When Pb$_2$Sb$_2$S$_3$Po$_2$ in P$\bar{3}$m1 is calculated with r2SCAN+rVV10, the volume of the conventional unit cell is 260.1 Å³ and the number of atoms in the cell is 9.
When PtAg5 in Cmmm is calculated with vdW-DF-cx, the volume of the conventional unit cell is 199.1 Å³ and the number of atoms in the cell is 12.
We ran GGA-PBEsol on AgSn in P-3m1 and found that its volume of the conventional unit cell is 85.67 Å³ and its number of formula units Z is 2.
When Tm$_3$Mg$_2$Al$_2$ in Cmmm is calculated with r²SCAN, the volume of the conventional unit cell is 333.8 Å³ and the number of atoms in the cell is 14.
We ran r2SCAN+rVV10 on CaRuSi in P4/nmm and found that its volume of the conventional unit cell (Z = 2) is 118.6 Å³ and its volume per atom is 19.77 Å³.
We ran rVV10 on BeHg3Te4 in I-42m and found that its volume of the conventional unit cell (Z = 2) is 525.1 Å³.
When Sc$_2$ZrAg$_3$ in P4/mmm is calculated with GGA-PBEsol, the volume of the conventional unit cell is 115.9 Å³ and the number of atoms in the cell is 6.
We ran HSEsol on BaMg8Hg16Cd7S32 in I-42m and found that its volume of the conventional unit cell is 3145 Å³ and its number of atoms in the cell is 128.
We ran MACE-MPA-0 (machine-learned potential) on HfTaGe in I4/mmm and found that its volume of the conventional unit cell (Z = 4) is 220.9 Å³.
When Ni2Ge3Si in Aem2 is calculated with GGA-PBEsol, the volume of the conventional unit cell is 341.5 Å³ and the number of atoms in the cell is 24.
We ran GGA-PBEsol on Zr$_2$MoGe$_2$ in P4/mbm and found that its volume of the conventional unit cell is 174.3 Å³, its number of atoms in the cell is 10 and its volume per atom is 17.43 Å³.
When SrPtGa$_2$Si in I4mm is calculated with optB88-vdW, the volume of the conventional unit cell (10 atoms) is 202.9 Å³.